Calculated properties

formula & space group & system & method & result \\
\hline
Y4PdGe8 & Pmm2 & - & r²SCAN & formation energy -0.7 eV atom⁻¹ \\
Mg6Ga5Al & Immm & neutral vacant gallium site (Vac_Ga) (site 3 of 3), supercell of 36 atoms & optB88-vdW & density of states N(E) averaged over approximately EF ± 0.4 eV 0.367 states/eV per atom \\
In32P31N & P-43m & - & r2SCAN+rVV10 & formation energy -0.3 eV atom⁻¹ \\
Zr2NiCu & Pm & - & r²SCAN & EFG Vzz (Ni) 3.78 ×10²¹ V/m²; EFG asymmetry parameter η at the Ni site 0.13; size of the Ni NMR quadrupolar coupling CQ 14.8 MHz; highest ν_NQR(Ni) 7.42 MHz; EFG Vzz (Cu) 4.97 ×10²¹ V/m²; EFG asymmetry parameter η at the Cu site 0.02 \\
Ba2In6Ge3 & P-62m & - & r²SCAN & reflectance trough wavelength 560 nm; reflectance at the dip 59 % \\
NaAgIn2S4 & I-4 & - & r2SCAN+rVV10 & EFG Vzz (Na) 0.60 ×10²¹ V/m²; EFG asymmetry parameter η at the Na site 0.00; size of the Na NMR quadrupolar coupling CQ 1.51 MHz; highest ν_NQR(Na) 0.754 MHz; EFG Vzz (Ag) 5.38 ×10²¹ V/m²; EFG asymmetry parameter η at the Ag site 0.00 \\
BiCdFeO4 & Cmcm & - & r2SCAN+U & distance to the convex hull 107 meV per atom; mass density 7.09 g/cm^3; energy of formation including the spin-orbit interaction -1.301 eV atom⁻¹ \\
Ca2YW2O8(AsO4) & I41/a & - & r²SCAN & elastic stiffness C16 -19.0 GPa \\